Simulation summary

compound & symmetry & functional & result \\
\hline
In$_3$CuN$_2$S$_2$ & P$\bar{4}$m2, #115 & MACE-MPA-0 (machine-learned potential) & volume of the unit cell (8 atoms) 150.5 Å³ \\
Bi$_3$NaO$_3$SICl & P2$_1$/m, #11 & r²SCAN+rVV10 & cell volume V (Z = 4) 827.2 Å³ \\
SrBiBS4 & C2/m & r²SCAN & volume of the unit cell 665.9 Å³; number of atoms in the cell 28 \\
Lu$_2$MgO$_4$ & Fd$\bar{3}$m, #227 & r²SCAN & unit cell volume (Z = 8) 756.5 Å³; volume per atom 13.51 Å³ \\
dhcp copper & - & EAM (force field) & cell volume (4 atoms) 47.60 Å³ \\
ordered Ta$_{0.5}$Nb$_{0.5}$C & Cm, #8 & PET-MAD-S 1.6 (machine-learned potential) & cell volume V (24 atoms) 269.3 Å³; volume per atom 11.22 Å³ \\
Al$_3$InAsSb$_3$ & Pm, #6 & GGA-PBEsol & cell volume V 230.2 Å³; number of formula units Z 1; volume per atom 28.77 Å³ \\
NbTaVC$_3$ & I4mm, #107 & DFT-LDA & unit-cell volume 121.8 Å³; number of atoms in the cell 12 \\
ordered GaSe$_{0.875}$S$_{0.125}$ & Cm, #8 & PBE+D3(BJ) & cell volume V 774.4 Å³; number of atoms in the cell 32 \\
Zn$_2$Cd$_2$S$_3$Se & Cm, #8 & HSE & cell volume 375.1 Å³; number of formula units Z 2 \\
geikielite (magnesium titanate) & - & GGA-PBEsol & cell volume (hexagonal axes) 306.3 Å³; number of formula units Z 6; volume per atom 10.21 Å³ \\
magnesium molybdate & P4/nbm, #125 & SCAN+rVV10 & conventional cell volume (12 atoms) 125.9 Å³ \\
Ag$_8$Si & C2/m, #12 & GGA-PBEsol & volume of the unit cell 294.9 Å³; number of formula units Z 2; volume per atom 16.38 Å³ \\
AgTaO3 & C2/m & r²SCAN & unit cell volume (20 atoms) 266.0 Å³ \\
Mn$_2$WB$_4$ & Immm, #71 & r²SCAN & cell volume V (Z = 2) 119.4 Å³ \\
Li2CdZnGa6As8 & Pmm2 & r²SCAN+rVV10 & cell volume 381.1 Å³; number of formula units Z 1; volume per atom 21.17 Å³ \\
alpha-germanium & - & HSE & unit cell volume (8 atoms) 184.0 Å³; volume per atom 22.99 Å³ \\
TlNiAsO4 & R-3 & r²SCAN+U & conventional cell volume (hexagonal axes, Z = 6) 651.0 Å³ \\
BaSr3S4 & P4/mmm & r²SCAN+rVV10 & conventional cell volume (8 atoms) 229.6 Å³ \\
GaInO$_3$ & R$\bar{3}$, #148 & GGA-PBEsol & cell volume (hexagonal axes) 333.7 Å³; number of formula units Z 6 \\
Zn$_2$Fe$_2$OTe$_3$ & C222, #21 & PET-OMat-S (machine-learned potential) & cell volume V 365.9 Å³; number of formula units Z 2; volume per atom 22.87 Å³ \\
MoLi$_5$NAs$_2$ & P4/mmm, #123 & DFT-LDA & unit cell volume (Z = 1) 115.6 Å³ \\
GaMnSe$_3$ & Cmc2$_1$, #36 & r²SCAN+rVV10 & unit cell volume 456.6 Å³; number of formula units Z 4 \\
tetragonal V$_2$ZnO$_4$ & - & GGA-PBE & unit-cell volume (28 atoms) 300.8 Å³; volume per atom 10.74 Å³ \\